Computed values

Task: estimate the PBE+D3(BJ) result for CdNTe3 (space group C2/m).
Answer: unit cell volume (Z = 4) 489.7 Å³

Task: estimate the HSEsol result for Ba2O6SrW (space group R-3).
Answer: conventional cell volume (hexagonal axes) 460.2 Å³ and number of atoms in the cell 30